Simulation summary

We ran HSE06 on a Cl-for-S substitution (Cl(S)) (site 6 of 7) in Zn4Cd2MgS7 (space group Cm, monoclinic) (sublattice concentration 1/14) and found that its calculated widest band gap in the vicinity of the Fermi level is 2.294 eV and its calculated electronic gap between occupied and empty levels is 0.000 eV.

When Cd2HgMgSe4(1 1 0) (space group I-42m, tetragonal) (terminated by MgHgSe2 over Cd2Se2, from the bulk band edges) is calculated with HSE06, the surface electron affinity is 4.72 eV.

We ran r²SCAN+rVV10 on PuCu2S3 (space group P2_1/m, monoclinic) and found that its Cu–S nearest-neighbor distance is 2.29 Å and its Pu–S nearest-neighbor distance is 2.64 Å.

When HfMoAl (space group Imma) is calculated with r2SCAN, the stiffness coefficient c44 is 104 GPa, the stiffness coefficient c55 is 90.6 GPa and the stiffness coefficient c66 is 75.9 GPa.